Simulation summary

r2SCAN meta-GGA gives FeCo3B4 [Pm] a bulk modulus of 294 GPa.